DFT results

Compound & Symmetry & Theory & Magnitude of m_s(Am) with SOC [μ_B] & Total spin moment M_spin with spin–orbit coupling (SOC) [μB per formula unit] \\
\hline
Am1 I3 O9 & P2₁/c & DFT (r2SCAN) & 5.22 & 5.82 \\